First-principles data

r²SCAN + SOC predicts that MnFePd4Ga2 intermetallic in P4/mmm, no. 123 has a κ (magnetic hardness) of 0.52, a theoretical maximum energy product of 128 kJ/m³ and a spin-only saturation magnetization μ₀M_s of 0.80 T.
r²SCAN and r²SCAN+rVV10 gives Ge2TeS2 in Cc, no. 9 (remark: signs depend on the cell's orientation) an electrooptic constant r62 of 15.8 pm/V, an electrooptic constant r21 of 14.9 pm/V, an electrooptic constant r11 of 8.78 pm/V, an electrooptic constant r53 of -3.03 pm/V, an electrooptic constant r31 of -2.77 pm/V and an electrooptic constant r13 of -2.62 pm/V.
MACE-MPA-0 (machine-learned potential) predicts that PdNiCuIn intermetallic in I-4m2, no. 119 has a lowest optical phonon frequency at Γ (imaginary shown as negative) of 118.6 cm-1.
r2SCAN meta-GGA predicts that Sn-119 Mossbauer data on Y2NiIn2Sn4 intermetallic in Cmmm, no. 65 has an average isomer shift relative to CaSnO3 or SnO2 of 2.07 mm/s.
DFT (PBEsol) gives TiCo2Al2 intermetallic in R3m, no. 160 (-2% uniaxial strain parallel to [0001]) a density of electronic states g(E) within roughly 0.2 eV on either side of the Fermi level of 0.983 states/eV per atom, a near-E_F spin polarization of -20.32 %, a largest local spin magnetic moment μ_spin of 0.665 μB, an E(ε) − E(0) of 3.651 meV/atom and a uniaxial stress (tension positive) of -4.322 GPa.
HSE06 hybrid DFT predicts that CaBr2·4H2O in P-1, no. 2 has a theoretical band gap E_g of 5.8 eV.
GLLB-SC gives α-diboron trioxide (+1.5% uniaxial strain parallel to [0001]) (remark: doubtful: the k-points may have missed a band edge, or a crossing of bands) a m_e* of 1.75 m₀.
HSE06 hybrid DFT predicts that Sr2IrO8H8 in P2_1/c, no. 14 has a theoretical band gap E_g of 2.1 eV.
PBEsol+DMFT gives the (001) surface of Ba2VO4 in I4/mmm (19.9 Å film) a largest local d moment surviving at long times in the paramagnet of 0.982 μB and a largest equal-time local magnetic moment of any d shell of 1.557 μB.
r2SCAN meta-GGA gives BaAu4Al4 intermetallic in I4/m, no. 87 a hyperbolic bandwidth of 0.00 eV and an absorptive part ε_2 of the interband dielectric function averaged from 800 to 2500 nm of 32.
r²SCAN+rVV10 predicts that the thallium lutetium telluride TlLuTe2 in R-3m, no. 166 has a Bader volume averaged over Tl sites of 31.7 Å^3, a Bader volume averaged over Lu sites of 16.0 Å^3 and a Bader volume averaged over Te sites of 42.1 Å^3.
r²SCAN with HSE06 band edges predicts that interstitial Zn in MgZn7O8 in P3m1 (remark: further charges may be stable) has a charge-state transition level (2+/1+) referenced to the VBM of 2.64 eV, a charge-state transition level (2+/1+) under the CBM of 0.18 eV, a charge-state transition level (1+/0) referenced to the VBM of 2.77 eV and a charge-state transition level (1+/0) under the CBM of 0.04 eV.